Simulation summary

## ordered SrSn0.5Ge0.5 (Amm2)
r2SCAN results
reflectance (λ = 450 nm): 43 %
reflectance (λ = 550 nm): 45 %
reflectance (λ = 633 nm): 41 %
reflectance (λ = 650 nm): 40 %

## Y12Pd6In (Im-3)
r2SCAN results
reflectance (λ = 450 nm): 55 %
reflectance (λ = 550 nm): 54 %
reflectance (λ = 633 nm): 56 %
reflectance (λ = 650 nm): 56 %

## YAg6Si2 (P4/mmm)
r2SCAN results
reflectance (λ = 450 nm): 51 %
reflectance (λ = 550 nm): 53 %
reflectance (λ = 633 nm): 63 %
reflectance (λ = 650 nm): 65 %

## Y4AuTe2Se (P2/m)
r²SCAN+rVV10 results
reflectance (λ = 450 nm): 29 %
reflectance (λ = 550 nm): 30 %
reflectance (λ = 633 nm): 32 %
reflectance (λ = 650 nm): 32 %

## BaZn2Ga (R-3m)
r2SCAN results
reflectance (λ = 450 nm): 46 %
reflectance (λ = 550 nm): 52 %
reflectance (λ = 633 nm): 49 %
reflectance (λ = 650 nm): 51 %

## Pd2SnSb (Pbcm)
r2SCAN results
reflectance (λ = 450 nm): 55 %
reflectance (λ = 550 nm): 67 %
reflectance (λ = 633 nm): 67 %
reflectance (λ = 650 nm): 68 %

## La4NiIn (C2/c)
r2SCAN results
reflectance (λ = 450 nm): 57 %
reflectance (λ = 550 nm): 61 %
reflectance (λ = 633 nm): 62 %
reflectance (λ = 650 nm): 62 %

## La2Pd4ZnGe3 (P-4m2)
r2SCAN results
reflectance (λ = 450 nm): 41 %
reflectance (λ = 550 nm): 48 %
reflectance (λ = 633 nm): 53 %
reflectance (λ = 650 nm): 54 %

## La3MgN (Cmmm)
r²SCAN+rVV10 results
reflectance (λ = 450 nm): 50 %
reflectance (λ = 550 nm): 56 %
reflectance (λ = 633 nm): 60 %
reflectance (λ = 650 nm): 61 %

## CoCrN2 (R3m)
r2SCAN results
reflectance (λ = 450 nm): 47 %
reflectance (λ = 550 nm): 49 %
reflectance (λ = 633 nm): 50 %
reflectance (λ = 650 nm): 49 %

## Sr2Ag3 (Cmcm)
r2SCAN results
reflectance (λ = 450 nm): 63 %
reflectance (λ = 550 nm): 64 %
reflectance (λ = 633 nm): 62 %
reflectance (λ = 650 nm): 62 %

## Mg2Au4Zn (C2/m)
r2SCAN results
reflectance (λ = 450 nm): 70 %
reflectance (λ = 550 nm): 72 %
reflectance (λ = 633 nm): 79 %
reflectance (λ = 650 nm): 80 %

## Nb2WMo6 (C2/m)
r2SCAN results
reflectance (λ = 450 nm): 60 %
reflectance (λ = 550 nm): 59 %
reflectance (λ = 633 nm): 61 %
reflectance (λ = 650 nm): 61 %

## Mg4Pt5Sn6 (R3m)
r2SCAN results
reflectance (λ = 450 nm): 34 %
reflectance (λ = 550 nm): 60 %
reflectance (λ = 633 nm): 72 %
reflectance (λ = 650 nm): 74 %

## Zr6AgBi (Fmmm)
r2SCAN results
reflectance (λ = 450 nm): 53 %
reflectance (λ = 550 nm): 51 %
reflectance (λ = 633 nm): 55 %
reflectance (λ = 650 nm): 54 %

## Nb2Ge (I4/mmm)
r2SCAN results
reflectance (λ = 450 nm): 47 %
reflectance (λ = 550 nm): 55 %
reflectance (λ = 633 nm): 58 %
reflectance (λ = 650 nm): 58 %

## VMnRuAl (P4mm)
r2SCAN results
reflectance (λ = 450 nm): 53 %
reflectance (λ = 550 nm): 55 %
reflectance (λ = 633 nm): 57 %
reflectance (λ = 650 nm): 56 %

## ScZrIrCu (F-43m)
r2SCAN results
reflectance (λ = 450 nm): 31 %
reflectance (λ = 550 nm): 43 %
reflectance (λ = 633 nm): 46 %
reflectance (λ = 650 nm): 48 %

## CaAgZn (Imm2)
r2SCAN results
reflectance (λ = 450 nm): 72 %
reflectance (λ = 550 nm): 73 %
reflectance (λ = 633 nm): 72 %
reflectance (λ = 650 nm): 71 %

## BaLaMg4Pt2 (Amm2)
r2SCAN results
reflectance (λ = 450 nm): 51 %
reflectance (λ = 550 nm): 57 %
reflectance (λ = 633 nm): 58 %
reflectance (λ = 650 nm): 57 %

## Sc2Ni3Cu (P6_3/mmc)
r2SCAN results
reflectance (λ = 450 nm): 60 %
reflectance (λ = 550 nm): 63 %
reflectance (λ = 633 nm): 69 %
reflectance (λ = 650 nm): 69 %

## TiMoCrMn (F-43m)
r2SCAN results
reflectance (λ = 450 nm): 64 %
reflectance (λ = 550 nm): 61 %
reflectance (λ = 633 nm): 59 %
reflectance (λ = 650 nm): 59 %

## SrPd3Al2 (Cmcm)
r2SCAN results
reflectance (λ = 450 nm): 51 %
reflectance (λ = 550 nm): 63 %
reflectance (λ = 633 nm): 69 %
reflectance (λ = 650 nm): 71 %

## EuCd(OH)2Cl2 (P3m1)
r2SCAN results
reflectance (λ = 450 nm): 7 %
reflectance (λ = 550 nm): 12 %
reflectance (λ = 633 nm): 11 %
reflectance (λ = 650 nm): 10 %